Simulation summary

1. aluminum phosphide (R-3m, rhombohedral): GFN1-xTB (tight binding) unit cell volume (hexagonal axes) 273.5 Å³, number of atoms in the cell 12
2. RbBa2Ni5Ge5 (P4/nmm): r2SCAN+rVV10 unit cell volume (26 atoms) 586.0 Å³
3. ScVCoB6 (P2/m): DFT-r2SCAN unit cell volume (18 atoms) 150.5 Å³
4. TiGaPt10P2 (I4/mmm, tetragonal): DFT-PBEsol unit cell volume 417.7 Å³, number of atoms in the cell 28
5. AgInSnTe4 (I-4, tetragonal): DFT-PBEsol unit cell volume (14 atoms) 463.3 Å³, volume per atom 33.10 Å³
6. MnPdNi2 (C2/m, monoclinic): r2SCAN+rVV10 unit cell volume (8 atoms) 98.55 Å³, volume per atom 12.32 Å³
7. tetragonal barium peroxide (I4/mmm, tetragonal): r2SCAN+U+rVV10 unit cell volume 97.92 Å³, number of formula units Z 2
8. Ag5Al4 (P-1, triclinic): SevenNet-0 (machine-learned potential) unit cell volume (Z = 1) 153.0 Å³
9. SrAlSiH (P3m1, trigonal): DFT-PBEsol unit cell volume (4 atoms) 73.41 Å³, volume per atom 18.35 Å³
10. Ta4Co3Ru5Al4 (P-43m, cubic): DFT-r2SCAN unit cell volume (Z = 1) 225.6 Å³, volume per atom 14.10 Å³
11. cubic TiS2 (Fd-3m): WC unit cell volume (48 atoms) 897.0 Å³
12. CrFe2P3 (P21/c): DFT-r2SCAN unit cell volume (24 atoms) 287.3 Å³
13. BaLa2Si6 (P6/mmm): DFT-r2SCAN unit cell volume 205.3 Å³, number of atoms in the cell 9
14. W2Mo3Si3 (Ibam, orthorhombic): DFT-r2SCAN unit cell volume (32 atoms) 455.0 Å³
15. In3GaAl3N7 (Cm): DFT-HSE06 unit cell volume (Z = 2) 350.6 Å³
16. Zn5S3SeTe (R3m, rhombohedral): DFT-r2SCAN unit cell volume (hexagonal axes) 656.5 Å³, number of formula units Z 3
17. WMnFe4 (F-43m, cubic): DFT-r2SCAN unit cell volume 302.9 Å³, number of formula units Z 4
18. GaAl3As3Bi (R3m, rhombohedral): DFT-HSE06 unit cell volume (hexagonal axes) 599.4 Å³, number of atoms in the cell 24
19. MgZnO2 (R-3m, rhombohedral): DFT-PBEsol unit cell volume (hexagonal axes) 114.5 Å³, number of atoms in the cell 12
20. CaAcCu4 (Immm, orthorhombic): DFT-r2SCAN unit cell volume 253.3 Å³, number of atoms in the cell 12
21. Zr4TaWTc4C5 (Pmmn, orthorhombic): DFT-r2SCAN unit cell volume (Z = 2) 400.2 Å³
22. Cd3Hg3SSe5 (P3m1, trigonal): SevenNet-l3i5+D3(BJ) (machine-learned potential) unit cell volume (Z = 1) 343.3 Å³, volume per atom 28.61 Å³
23. Ti3WC4 (Pm-3m, cubic): DFT-PBE unit cell volume (Z = 1) 81.44 Å³
24. HfPt6Ag (P4/mmm): PET-OMat-S (machine-learned potential) unit cell volume (Z = 1) 129.4 Å³